DFT results

Compound, Space group, Method, Result
orthorhombic Sr6P3O, Cmc2_1, r2SCAN+rVV10, average Bader volume per Sr atom 22.9 Å^3; average Bader volume per P atom 49.5 Å^3; average Bader volume per O atom 22.5 Å^3
tetragonal germanium(IV) sulfide, I-42d, DFT-r2SCAN, average Bader volume per Ge atom 13.0 Å^3; average Bader volume per S atom 29.8 Å^3
tetragonal ScMgIr2, P4/mmm, DFT-r2SCAN, average Bader volume per Sc atom 9.2 Å^3; average Bader volume per Mg atom 4.9 Å^3; average Bader volume per Ir atom 24.2 Å^3
monoclinic GeSi2S6, C2/c, DFT-r2SCAN, average Bader volume per Ge atom 13.0 Å^3; average Bader volume per Si atom 5.9 Å^3; average Bader volume per S atom 30.2 Å^3